1. BaAgAl in C2/m: DFT (r2SCAN) (remark: metallic, and in good metals electrons carry most of the heat) B/G 2.42, longitudinal elastic wave velocity (vl) 3.31 km/s, transverse sound velocity 1.71 km/s, average sound velocity 1.92 km/s, Debye characteristic temperature 185 K, amorphous limit of the lattice thermal conductivity 0.39 W/m·K
2. Pd5Se in C2/m: DFT (r2SCAN) (remark: metallic, and in good metals electrons carry most of the heat) B/G 4.27, longitudinal elastic wave velocity (vl) 4.33 km/s, transverse sound velocity 1.83 km/s, average sound velocity 2.07 km/s, Debye characteristic temperature 248 K, amorphous limit of the lattice thermal conductivity 0.72 W/m·K